DFT results

| compound | symmetry | theory | m*$_e$ along the lightest axis [mₑ] | maximum directional electron effective mass [mₑ] | energy of the next band above the CBM at the same k-point, relative to the CBM [eV] | smallest vertical gap to the next band up among states near the conduction band edge [eV] | magnitude of the exchange splitting of the conduction band edge [eV] | hole effective mass in the lightest direction [mₑ] |
|---|---|---|---|---|---|---|---|---|
| orthorhombic thallium tungstate | #62 | r2SCAN meta-GGA | 0.58 | 0.97 | 0.00 | 0.00 | 0.00 | 1.67 |